Computed values

Task: estimate the r²SCAN+rVV10 result for Sn4AgSe6 (space group Cm, no. 8).
Answer: calculated band gap with SOC 0.00 eV

Q: What does r²SCAN+rVV10 give for Rb2ZnSb2 (space group C2/m)?
A: The calculated band gap with SOC is 0.00 eV.

Q: What does r²SCAN give for AmBa2TeO6 (space group R-3, no. 148)?
A: The calculated band gap with SOC is 0.00 eV.

Task: estimate the r²SCAN result for PtPdIrRh (space group R3m, no. 160).
Answer: calculated band gap with SOC 0.00 eV

Q: What does r²SCAN give for MoW2V (space group Fm-3m, no. 225)?
A: The calculated band gap with SOC is 0.00 eV.

Q: What does HSE give for GaPtSb (space group F-43m, no. 216)?
A: The calculated band gap with SOC is 0.00 eV.

Q: What does r²SCAN give for Zn16Sn8Si8P31H (space group P1)?
A: The calculated band gap with SOC is 1.34 eV.

Task: estimate the r²SCAN+rVV10 result for BiPdSb (space group F-43m, no. 216).
Answer: calculated band gap with SOC 0.00 eV